DFT results

Crystal & Symmetry & Functional & Result \\
\hline
GdAgAu & I4mm & r²SCAN & volume of the conventional unit cell (Z = 2) 129.2 Å³ \\
ordered Cd$_{0.5}$Zn$_{0.5}$AlGaO$_4$ & Imm2 & GGA-PBEsol & volume of the conventional unit cell (28 atoms) 293.4 Å³ \\
ordered Sn$_{0.25}$Si$_{1.25}$Ge$_{0.5}$C & P3m1 & r2SCAN-L & volume of the conventional unit cell 173.4 Å³; number of atoms in the cell 12 \\
marcasite iron ditelluride & - & GGA-PBE & volume of the conventional unit cell 128.1 Å³; number of atoms in the cell 6 \\
ZnZr$_6$O & P$\bar{1}$ & r²SCAN & volume of the conventional unit cell (Z = 1) 156.6 Å³ \\
IrTi$_3$ & Cmcm & LDA & volume of the conventional unit cell 236.3 Å³; number of formula units Z 4; volume per atom 14.77 Å³ \\
Th$_2$O$_2$S & P$\bar{3}$m1 & r²SCAN & volume of the conventional unit cell (Z = 4) 364.2 Å³ \\
In$_2$Ti$_6$CN & Fm$\bar{3}$m & PET-OMAD-S (machine-learned potential) & volume of the conventional unit cell (40 atoms) 581.5 Å³; volume per atom 14.54 Å³ \\
PbSrTi2O6 & P4mm & PBE+U & volume of the conventional unit cell 125.0 Å³; number of formula units Z 1 \\
ZrHf$_3$N$_4$ & R$\bar{3}$m & SevenNet-l3i5 (machine-learned potential) & volume of the conventional unit cell (hexagonal axes) 283.9 Å³; number of formula units Z 3 \\
AgZrSi & P$\bar{6}$m2 & LDA & volume of the conventional unit cell 50.38 Å³; number of formula units Z 1 \\
SrPbF6 & Fm-3m & PET-MAD-S 1.6 (machine-learned potential) & volume of the conventional unit cell (Z = 4) 719.3 Å³ \\
InNiYSi$_2$ & I$\bar{4}$m2 & optB86b-vdW & volume of the conventional unit cell (10 atoms) 175.6 Å³ \\
Sn$_2$ZrSiO$_8$ & P3m1 & GGA-PBEsol & volume of the conventional unit cell (Z = 1) 308.9 Å³ \\
Rh$_2$PdSe$_4$ & Fd$\bar{3}$m & r²SCAN & volume of the conventional unit cell 1125 Å³; number of atoms in the cell 56 \\
Al$_6$Hf$_{10}$N & P$\bar{3}$1m & r²SCAN & volume of the conventional unit cell 317.3 Å³; number of formula units Z 1; volume per atom 18.67 Å³ \\
ordered W$_{0.5}$Mo$_{0.5}$S$_2$ & Pmma & PBE+D3(BJ) & volume of the conventional unit cell (12 atoms) 208.2 Å³; volume per atom 17.35 Å³ \\
AgGa2PSe2 & I-4m2 & r²SCAN & volume of the conventional unit cell 278.9 Å³; number of atoms in the cell 12; volume per atom 23.24 Å³ \\
orthorhombic sodium fluoborate & - & GGA-PBEsol & volume of the conventional unit cell 291.9 Å³; number of atoms in the cell 24 \\
RhOF & P21/c & r²SCAN & volume of the conventional unit cell 133.2 Å³; number of atoms in the cell 12 \\
Na$_2$RbCsSeS & Amm2 & HSE & volume of the conventional unit cell 1487 Å³; number of formula units Z 8 \\
AlW$_4$Nb$_5$ & P4/mmm & r²SCAN & volume of the conventional unit cell (10 atoms) 168.4 Å³ \\
Hf$_2$PbBaO$_6$ & P4/mmm & GGA-PBEsol & volume of the conventional unit cell 140.6 Å³; number of atoms in the cell 10 \\
Ru3Ni2 & P4/mmm & SevenNet-0 (machine-learned potential) & volume of the conventional unit cell 127.7 Å³; number of atoms in the cell 10 \\